Simulation summary

| Compound | Symmetry | Theory | Result |
|---|---|---|---|
| Ba4SrTe5 | I4/mmm | r2SCAN+rVV10 | main component V_zz of the EFG tensor at Sr -1.78 ×10²¹ V/m²; asymmetry parameter of the electric field gradient at Sr 0.00; abs(C_Q) for Sr 13.1 MHz; highest ν_NQR(Sr) 2.19 MHz |
| PdPt4Sb2 | P4/mmm | r²SCAN | main component V_zz of the EFG tensor at Pd -7.73 ×10²¹ V/m²; asymmetry parameter of the electric field gradient at Pd 0.00; abs(C_Q) for Pd 123 MHz; highest ν_NQR(Pd) 37.0 MHz |
| FeNb2S4 | P-3m1 | r2SCAN+rVV10 | main component V_zz of the EFG tensor at Nb -1.85 ×10²¹ V/m²; asymmetry parameter of the electric field gradient at Nb 0.00; abs(C_Q) for Nb 14.3 MHz; highest ν_NQR(Nb) 2.38 MHz |
| SrCaLa2Co | P4/mmm | r²SCAN | main component V_zz of the EFG tensor at Sr -10.5 ×10²¹ V/m²; asymmetry parameter of the electric field gradient at Sr 0.00; abs(C_Q) for Sr 77.5 MHz; highest ν_NQR(Sr) 12.9 MHz; main component V_zz of the EFG tensor at Ca -1.97 ×10²¹ V/m²; asymmetry parameter of the electric field gradient at Ca 0.00 |
| Ti6GaP2 | P-62m | r²SCAN | main component V_zz of the EFG tensor at Ga -3.32 ×10²¹ V/m²; asymmetry parameter of the electric field gradient at Ga 0.00; abs(C_Q) for Ga 13.7 MHz; highest ν_NQR(Ga) 6.86 MHz; main component V_zz of the EFG tensor at P 1.62 ×10²¹ V/m²; asymmetry parameter of the electric field gradient at P 0.00 |
| Li2Mg3Pt2Ga | P-4m2 | r²SCAN | main component V_zz of the EFG tensor at Ga 1.47 ×10²¹ V/m²; asymmetry parameter of the electric field gradient at Ga 0.00; abs(C_Q) for Ga 6.08 MHz; highest ν_NQR(Ga) 3.04 MHz |
| KHSi2O5 | Pnma | r²SCAN | main component V_zz of the EFG tensor at K 1.97 ×10²¹ V/m²; asymmetry parameter of the electric field gradient at K 0.96; abs(C_Q) for K 2.87 MHz; highest ν_NQR(K) 1.64 MHz; main component V_zz of the EFG tensor at H 0.38 ×10²¹ V/m²; asymmetry parameter of the electric field gradient at H 0.49 |
| BaAgIn2Pb | I4mm | r²SCAN | main component V_zz of the EFG tensor at In -7.60 ×10²¹ V/m²; asymmetry parameter of the electric field gradient at In 1; abs(C_Q) for In 142 MHz; highest ν_NQR(In) 21.6 MHz; main component V_zz of the EFG tensor at Pb -4.91 ×10²¹ V/m²; asymmetry parameter of the electric field gradient at Pb 0.00 |